HBO2 (P212121) / DFT (r2SCAN) / E_f: -1.98 eV atom⁻¹ [lab value: HBO2 (phase not stated): formation enthalpy = -794.25 kJ/mol, or -2.058 eV/atom (298.15 K)]